DFT results

Rh2AuAl in P4/mmm, tetragonal by HISS => unit cell volume 57.31 Å³, number of formula units Z 1
YCoGa5 in P4/mmm, tetragonal by PET-OMat-S (machine-learned potential) => unit cell volume (7 atoms) 122.4 Å³
Al3GaAs4 in Pm-3m, cubic by PET-OMat-S (machine-learned potential) => unit cell volume 151.0 Å³, number of formula units Z 1
CsLiSeO4 in F-43m, cubic by r2SCAN+rVV10 => unit cell volume (28 atoms) 529.3 Å³, volume per atom 18.90 Å³
Cs2KRbAg2Sb2 in Pm, monoclinic by vdW-DF3-opt2 => unit cell volume 304.1 Å³, number of formula units Z 1
ZrS3 in P21/m by r2SCAN+D3(BJ) => unit cell volume (8 atoms) 166.2 Å³, volume per atom 20.78 Å³
ordered MgIn0.25Ga1.75Te4 in P-4, tetragonal by DFT-r2SCAN => unit cell volume (28 atoms) 925.7 Å³, volume per atom 33.06 Å³
Au2GaTe3 in Cc, monoclinic by DFT-r2SCAN => unit cell volume 718.6 Å³, number of formula units Z 4